Calculated properties

| Crystal | Symmetry | Case | Functional | Remark | Result |
|---|---|---|---|---|---|
| calcium iridium silicide Ca₂Ir₂Si | No. 15 | p-type transport | HSE06 + SOC | - | Seebeck coefficient α for a doping density of 1e+18/cm³ at 900 K -10 μV/K; Seebeck coefficient α for a doping density of 1e+19/cm³ at 900 K -10 μV/K; Seebeck coefficient α for a doping density of 1e+20/cm³ at 900 K -10 μV/K; Seebeck coefficient α for a doping density of 1e+21/cm³ at 900 K -8 μV/K |
| FrMgNdPo₃ | No. 63 | - | r²SCAN+rVV10 | 4f moments left out | net spin moment 0.00 μB per atom |